Computed values

zinc blende ZnS by full matrix elements in PBEsol, on HSE06's bands => mobility of electrons from a full-matrix-element calculation 440 cm2/V·s, μh from full matrix elements 47 cm2/V·s